DFT results

Calculations on La6Mg4Pd13 in Im-3m with DFT-r2SCAN yield a magnitude of C_Q(Mg) of 11.1 MHz and a highest Mg NQR frequency of 3.33 MHz.
Calculations on ZnCuRu in #129 with DFT-r2SCAN yield a magnitude of C_Q(Zn) of 1.91 MHz and a highest Zn NQR frequency of 0.572 MHz.
With r2SCAN+U, we obtain for CrScBi2O6 in #14 a magnitude of C_Q(Sc) of 2.80 MHz, a highest Sc NQR frequency of 0.556 MHz, an EFG V_zz (Cr) of 0.38 ×10²¹ V/m², a η of the EFG at Cr of 0.52, a magnitude of C_Q(Cr) of 1.38 MHz and a highest Cr NQR frequency of 0.721 MHz.
With DFT-r2SCAN, we obtain for Pa2CuLiS5 in #36 a magnitude of C_Q(Cu) of 14.2 MHz and a highest Cu NQR frequency of 7.54 MHz.